{"compound": "Fe6PtGe2O9", "space_group": "I-42m", "method": "DFT-r2SCAN", "net moment per formula unit [μB]": 0.00}
{"compound": "manganese distannide", "space_group": "I4/mcm", "method": "LDA (VWN)", "remark": "other calculations of this phase find no net moment", "net moment per formula unit [μB]": 1.90}
{"compound": "InCu2La3O9", "space_group": "P-3c1", "method": "r2SCAN+U", "net moment per formula unit [μB]": 0.00}
{"compound": "BiLaO3", "space_group": "R3c", "method": "DFT-HSE06", "net moment per formula unit [μB]": 0.00}
{"compound": "NiZn2K3Na3O6", "space_group": "P31m", "method": "DFT-PBEsol", "remark": "another spin order may be lower", "net moment per formula unit [μB]": 2.79}
{"compound": "CuNaKRbF6", "space_group": "F-43m", "method": "DFT-r2SCAN", "remark": "another spin order may be lower", "net moment per formula unit [μB]": 2.0}
{"compound": "VScLiO4", "space_group": "Imma", "method": "PBE+U", "net moment per formula unit [μB]": 0.00}
{"compound": "Fe2PbO4", "space_group": "I-4", "method": "DFT-HSE06", "net moment per formula unit [μB]": 0.00}